First-principles data

| Compound | Theory | V/N [Å³ per atom] |
|---|---|---|
| D022 niobium trialuminide | optB88-vdW | 16.0 |